Simulation summary

Formula, Space group, Theory, Result
TaMoCo6, "P4/mmm, #123", DFT (PBE), conventional cell volume (8 atoms) 94.52 Å³; volume per atom 11.82 Å³
PbGe4SSe4, "R3m, #160", PET-OMat-S (machine-learned potential), "cell volume (hexagonal axes, Z = 3) 737.0 Å³"
MoNAs, "Cmc2_1, #36", HISS, unit-cell volume (12 atoms) 146.5 Å³; volume per atom 12.21 Å³
Pt2NiCuAl6, "Cm, #8", DFT (r2SCAN), unit-cell volume (20 atoms) 302.0 Å³; volume per atom 15.10 Å³
ordered HfTa0.5Nb0.5Si0.5Ge0.5, "C2/c, #15", hybrid DFT (HSE06), volume of the conventional unit cell 431.7 Å³; number of atoms in the cell 24
Hf2V2SiGe, "Cmcm, #63", DFT (r2SCAN), volume of the unit cell 386.8 Å³; number of formula units Z 4; volume per atom 16.12 Å³
Sb2AsTe, "R-3m, #166", DFT (r2SCAN), "volume of the conventional unit cell (hexagonal axes, Z = 3) 332.3 Å³"
AuSiAs, "R3m, #160", MS2, unit cell volume (hexagonal axes) 200.1 Å³; number of formula units Z 3; volume per atom 22.23 Å³